Simulation summary

crystal, space group, method, result
SrPd₂GaAl, No. 129, DFT-r2SCAN, closest Pd–Al contact distance 2.53 Å; closest Pd–Ga contact distance 2.58 Å; closest Sr–Pd contact distance 3.33 Å
K2HI, Pnma, r2SCAN+rVV10, closest K–H contact distance 2.69 Å; closest K–I contact distance 3.49 Å